First-principles data

compound  symmetry  functional  remark  bulk modulus divided by modulus of rigidity  vl [km/s]  sound velocity vT (shear mode) [km/s]  Debye-averaged speed of sound [km/s]  Debye temperature [K]  minimum lattice thermal conductivity κ_min [W/mK]
Be13Dy  Fm-3c  r2SCAN meta-GGA  metallic, and in good metals electrons carry most of the heat  0.86  9.10  6.14  6.70  945  2.7